Computed values

Crystal, Symmetry, Case, Method, Remark, Result
Suzuki-type CdNa6Cl8, -, "Na on the Cd site, in the growth that favours it most", r2SCAN with HSE06 band edges, further charges may be stable, formation energy with the Fermi level at midgap 0.48 eV
La6Co2Pd, P-31m, "(11-20) surface, 3.5 Å film", DFT-r2SCAN, -, work function Φ 2.7 eV
CuNi3Ca2Si2, #156, -, DFT-r2SCAN, -, rigidity modulus 44.8 GPa; E-modulus 114 GPa; transverse contraction ratio 0.28; theoretical density 4.60 g/cm³; bulk modulus (K) 80.9 GPa; universal anisotropy 2.1
InYLa2C, #123, -, DFT-r2SCAN, -, principal component of the electric field gradient at the indium site -2.35 ×10²¹ V/m²; (Vxx − Vyy)/Vzz at the In site 0.00; magnitude of the In quadrupole coupling constant 44.0 MHz; In NQR frequency ν_NQR (highest line) 7.33 MHz; principal component of the electric field gradient at the carbon site 0.19 ×10²¹ V/m²; (Vxx − Vyy)/Vzz at the C site 0.00
scheelite-type HfGeO4, -, interstitial Ge, r2SCAN with HSE06 band edges, further charges may be stable, zero-phonon energy for hole capture at a centre of charge 0 3.89 eV; structural relaxation energy after a defect of charge 0 captures a hole 1.61 eV; mean energy of the phonons coupled to hole capture by a centre of charge 0 47 meV; lower-bound Huang-Rhys factor for capture of a hole by the defect with charge 0 34.4; classical barrier ΔEb for non-radiative hole capture in the 0 charge state 0.81 eV; luminescence band maximum for radiative capture of a hole by the defect with charge 0 2.28 eV
Cs4PtAu2, I-42d, -, DFT-r2SCAN, -, magnetic moment 0.0 μB per atom
CuLa5S8, #82, -, r2SCAN shifted to the HSE06 gap, -, theoretical absorption onset relative to the band gap 0.59 eV; direct absorption edge (α = 10 μm⁻¹) 3.36 eV; direct absorption coefficient at 589 nm 0.00 per μm; ideal solar conversion efficiency of a 0.5 micron thick PV cell without phonon-assisted absorption 8.0 %
CoNi2TeO6, #146, at 600 K, r2SCAN+U, -, lattice thermal conductivity κL in the a direction 5.1 W/(m K); phonon thermal conductivity along b 5.1 W/(m K); κ_lat (c axis) 4.9 W/(m K)